Simulation summary

- HgSn2Bi2 in C2/m: DFT-HSE06 theoretical band gap 0.0 eV
- SrBi2O6 in P-31m: an optimally tuned hybrid with spin-orbit coupling theoretical band gap 3.3 eV; vs experimental value: optical gap = 2.0 eV (diffuse reflectance)
- NaCa2Si3O8(OH) in P-1: DFT-HSE06 theoretical band gap 6.8 eV
- NaAc5S8 in I-4: DFT-HSE06 theoretical band gap 3.1 eV
- ScIn5S4 in P2/m: r2SCAN+rVV10 theoretical band gap 0.0 eV
- Ta2NbMo3 in R-3m: DFT-HSE06 theoretical band gap 0.0 eV
- CsDy(C2O4)(SO4)·H2O in P21/c: DFT-HSE06 (remark: 4f levels left out) theoretical band gap 5.3 eV
- Y4Ti4Sn3Ge in I4mm: DFT-HSE06 theoretical band gap 0.0 eV
- AgGa6Al12 in R-3: DFT-r2SCAN theoretical band gap 0.0 eV
- BaTe3 in P-421m: DFT-HSE06 theoretical band gap 1.5 eV
- YHBrI in P63mc: DD-PBE0 theoretical band gap 4.6 eV
- BiAsO4 in P21/c: DFT-HSE06 theoretical band gap 4.8 eV